DFT results

[r2SCAN+rVV10 with HSE06 band edges] Fm-3m Mg2Ge (111)/Pnma Sb2S3 (100) junction: valence offset (film less substrate) = 1.61 eV, conduction offset (film less substrate) = 0.24 eV